DFT results

| formula | space group | method | constringence from HSE06 hybrid-functional bands | ε_∞ (HSE06-IPA) | absorption coefficient α at λ = 193 nm from the HSE06 band structure [per μm] |
|---|---|---|---|---|---|
| tetragonal barium hafnium titanium oxide (Ba2HfTiO6) | P4/mmm | HSE06 with independent particles | 27.0 | 4.40 | 43.84 |